compound & space group & system & method & remark & result \\
\hline
Sb$_{2}$SiTe$_{4}$ & No. 166 & p-type carriers & HSE06+SOC & - & highest power factor over relaxation time (300 K) 23 ×10¹⁰ W/(m K² s) \\
sodium hexathiohypodiphosphate & No. 12 & p-type carriers & HSE06+SOC & - & highest power factor over relaxation time (300 K) 10 ×10¹⁰ W/(m K² s); highest power factor over relaxation time (600 K) 20 ×10¹⁰ W/(m K² s); highest power factor over relaxation time (900 K) 26 ×10¹⁰ W/(m K² s) \\
SrMgBiF & P4/nmm & holes & HSE06+SOC & - & highest power factor over relaxation time (300 K) 12 ×10¹⁰ W/(m K² s); highest power factor over relaxation time (600 K) 29 ×10¹⁰ W/(m K² s); highest power factor over relaxation time (900 K) 45 ×10¹⁰ W/(m K² s) \\
Cd4Te3Se & R3m & holes & r2SCAN+SOC & The undoped crystal's own electrons and holes change the coefficient by 10 μV/K or more up to 10¹⁹ per cm³ at 900 K, and the second set's often at heavier doping and lower temperature too. Those values hang on the gap, and on giving electrons and holes the same relaxation time. r2SCAN usually makes a gap too narrow. HSE06 gives these bands a gap of 0.91 eV & highest power factor over relaxation time (with a coefficient of at least 100 microvolt per K, 300 K) 2.7 ×10¹⁰ W/(m K² s); highest power factor over relaxation time (with a coefficient of at least 100 microvolt per K, 600 K) 9.2 ×10¹⁰ W/(m K² s); highest power factor over relaxation time (with a coefficient of at least 100 microvolt per K, 900 K) 22 ×10¹⁰ W/(m K² s) \\
AsBaS$_{3}$ & No. 14 & n-type conduction & HSE06+SOC & - & highest power factor over relaxation time (300 K) 13 ×10¹⁰ W/(m K² s); highest power factor over relaxation time (600 K) 18 ×10¹⁰ W/(m K² s); highest power factor over relaxation time (900 K) 18 ×10¹⁰ W/(m K² s) \\
tetragonal calcium titanate & No. 140 & n-type conduction & HSE06+SOC & - & highest power factor over relaxation time (300 K) 29 ×10¹⁰ W/(m K² s); highest power factor over relaxation time (600 K) 66 ×10¹⁰ W/(m K² s); highest power factor over relaxation time (900 K) 100 ×10¹⁰ W/(m K² s) \\
Cu2MgGeSe4 & I-42m & electrons & r2SCAN+SOC & The undoped crystal's own electrons and holes change the coefficient by 10 μV/K or more up to 10¹⁸ per cm³ at 600 K and up to 10¹⁹ at 900 K, and the second set's often at heavier doping and lower temperature too. Those values hang on the gap, and on giving electrons and holes the same relaxation time. r2SCAN usually makes a gap too narrow. HSE06 gives these bands a gap of 1.15 eV & highest power factor over relaxation time (with a coefficient of at least 100 microvolt per K, 300 K) 1.2 ×10¹⁰ W/(m K² s); highest power factor over relaxation time (with a coefficient of at least 100 microvolt per K, 600 K) 11 ×10¹⁰ W/(m K² s) \\
CaPo & Fm-3m & electrons & r2SCAN+SOC & The undoped crystal's own electrons and holes change the coefficient by 10 μV/K or more up to 10¹⁸ per cm³ at 900 K, and the second set's often at heavier doping and lower temperature too. Those values hang on the gap, and on giving electrons and holes the same relaxation time. r2SCAN usually makes a gap too narrow. HSE06 gives these bands a gap of 1.21 eV & highest power factor over relaxation time (300 K) 11 ×10¹⁰ W/(m K² s); highest power factor over relaxation time (600 K) 29 ×10¹⁰ W/(m K² s); highest power factor over relaxation time (900 K) 51 ×10¹⁰ W/(m K² s) \\
scandium iridium germanide ScIrGe & No. 62 & p-type carriers & r2SCAN+SOC & The undoped crystal's own electrons and holes change the coefficient by 10 μV/K or more up to 10²¹ per cm³ at 300 K, up to 10²¹ at 600 K and up to 10²¹ at 900 K, and the second set's often at heavier doping and lower temperature too. Those values, of which some even have their sign reversed, hang on the overlap, and on giving electrons and holes the same relaxation time. HSE06 gives these bands no gap & highest power factor over relaxation time (300 K) 0.29 ×10¹⁰ W/(m K² s); highest power factor over relaxation time (600 K) 0.74 ×10¹⁰ W/(m K² s); highest power factor over relaxation time (900 K) 0.80 ×10¹⁰ W/(m K² s) \\
beta-As$_{2}$BaZn$_{2}$ & - & n-type conduction & r2SCAN+SOC & The undoped crystal's own electrons and holes change the coefficient by 10 μV/K or more up to 10¹⁹ per cm³ at 300 K, up to 10¹⁹ at 600 K and up to 10²⁰ at 900 K, and the second set's often at heavier doping and lower temperature too. Those values hang on the overlap, and on giving electrons and holes the same relaxation time. r2SCAN can close a real gap. HSE06 gives these bands a gap of 0.27 eV & highest power factor over relaxation time (300 K) 2.7 ×10¹⁰ W/(m K² s); highest power factor over relaxation time (600 K) 7.2 ×10¹⁰ W/(m K² s); highest power factor over relaxation time (900 K) 13 ×10¹⁰ W/(m K² s) \\
GeIn$_{4}$Sb$_{2}$Te & No. 121 & p-type carriers & HSE06+SOC & - & highest power factor over relaxation time (300 K) 4.5 ×10¹⁰ W/(m K² s); highest power factor over relaxation time (600 K) 15 ×10¹⁰ W/(m K² s); highest power factor over relaxation time (900 K) 32 ×10¹⁰ W/(m K² s) \\
sodium barium iridium hydride NaBaIrH$_{6}$ & No. 216 & n-type conduction & r2SCAN+SOC & - & highest power factor over relaxation time (300 K) 10 ×10¹⁰ W/(m K² s); highest power factor over relaxation time (600 K) 27 ×10¹⁰ W/(m K² s); highest power factor over relaxation time (900 K) 47 ×10¹⁰ W/(m K² s) \\
lead palladium oxide & No. 74 & p-type carriers & HSE06+SOC & - & highest power factor over relaxation time (300 K) 2.5 ×10¹⁰ W/(m K² s); highest power factor over relaxation time (600 K) 7.0 ×10¹⁰ W/(m K² s); highest power factor over relaxation time (900 K) 13 ×10¹⁰ W/(m K² s) \\
gold indium sulfide AuIn$_{5}$S$_{8}$ & No. 216 & p-type carriers & r2SCAN+SOC & The undoped crystal's own electrons and holes change the coefficient by 10 μV/K or more up to 10²⁰ per cm³ at 300 K, up to 10²⁰ at 600 K and up to 10²¹ at 900 K, and the second set's often at heavier doping and lower temperature too. Those values, of which some even have their sign reversed, hang on the gap, and on giving electrons and holes the same relaxation time. r2SCAN usually makes a gap too narrow. HSE06 gives these bands a gap of 0.56 eV & highest power factor over relaxation time (300 K) 24 ×10¹⁰ W/(m K² s); highest power factor over relaxation time (600 K) 33 ×10¹⁰ W/(m K² s); highest power factor over relaxation time (900 K) 33 ×10¹⁰ W/(m K² s) \\
RuAl2 & I4/mmm & holes & r2SCAN+SOC & The undoped crystal's own electrons and holes change the coefficient by 10 μV/K or more up to 10¹⁹ per cm³ at 300 K, up to 10²⁰ at 600 K and up to 10²⁰ at 900 K, and the second set's often at heavier doping and lower temperature too. Those values hang on the overlap, and on giving electrons and holes the same relaxation time. HSE06 gives these bands a gap of 0.45 eV & highest power factor over relaxation time (300 K) 15 ×10¹⁰ W/(m K² s); highest power factor over relaxation time (600 K) 50 ×10¹⁰ W/(m K² s); highest power factor over relaxation time (900 K) 89 ×10¹⁰ W/(m K² s) \\
Ge3AsP2 & C2/m & electrons & HSE06+SOC & - & highest power factor over relaxation time (300 K) 29 ×10¹⁰ W/(m K² s) \\